Q: What does r²SCAN+rVV10 give for GaAg₂BaSe₄ (I222)?
A: The bulk modulus is 49 GPa.

Task: estimate the r2SCAN result for InY₃S₆ (Cmc2₁).
Answer: bulk modulus 67 GPa

Task: estimate the r²SCAN+rVV10 result for CrGeTe₃ (R3̄).
Answer: bulk modulus 30 GPa
In the lab, it shows a bulk modulus of 48 GPa (298 K, Birch-Murnaghan fit with pressure derivative 4, high-pressure XRD).

Q: What does r2SCAN give for Sn₂Pt₂Ba (P2₁/m)?
A: The bulk modulus is 88 GPa.

Task: estimate the r²SCAN+rVV10 result for AcPbO₂Br (I4mm).
Answer: bulk modulus 38 GPa

Q: What does r2SCAN give for MgRh2IrC (P4/mmm)?
A: The bulk modulus is 232 GPa.

Task: estimate the r2SCAN result for Zn₂SiS₄ (I4̄2m).
Answer: bulk modulus 51 GPa

Task: estimate the r2SCAN result for Nb2MoCN2 (Amm2).
Answer: bulk modulus 300 GPa

Task: estimate the r2SCAN result for Zn₄FeMn (P4/mmm).
Answer: bulk modulus 98 GPa

Q: What does PET-OMat-S (machine-learned potential) give for ZnZr₄Hf (P4/mmm)?
A: The bulk modulus is 90 GPa.

Task: estimate the PBEsol result for Pt₅Fe (P4/mmm).
Answer: bulk modulus 266 GPa

Task: estimate the PBE0 result for chromite (Cr₂FeO₄).
Answer: bulk modulus 197 GPa
As measured, it has a bulk modulus of 203.7 GPa (298 K, adiabatic).

Q: What does r²SCAN+rVV10 give for Bi2SbTe (R-3m)?
A: The bulk modulus is 57 GPa.

Task: estimate the r2SCAN result for NiY₃ (Pnma).
Answer: bulk modulus 52 GPa

Q: What does r2SCAN give for WC-type ZrS?
A: The bulk modulus is 147 GPa.

Task: estimate the r2SCAN result for Au₄TaTi (P4/mmm).
Answer: bulk modulus 163 GPa

Task: estimate the PBEsol result for SrVO2 (C2/m).
Answer: bulk modulus 142 GPa

Task: estimate the r2SCAN result for Zn₄FeSc₂Ge₂ (I4/mmm).
Answer: bulk modulus 92 GPa

Q: What does PBEsol give for HgLiCsSe₂ (I4̄m2)?
A: The bulk modulus is 25 GPa.

Q: What does SevenNet-l3i5 (machine-learned potential) give for ZrMgSe₂ (P6₃/mmc)?
A: The bulk modulus is 81 GPa.

Task: estimate the r2SCAN result for V₄CP₂N (P3̄m1).
Answer: bulk modulus 237 GPa

Q: What does r2SCAN give for FeMo₄B₃ (I4/mcm)?
A: The bulk modulus is 297 GPa.

Q: What does PET-OMAD-S (machine-learned potential) give for In₄RhIr (P4/mmm)?
A: The bulk modulus is 106 GPa.

Q: What does PBEsol give for PrH3 (Pnnm)?
A: The bulk modulus is 85 GPa.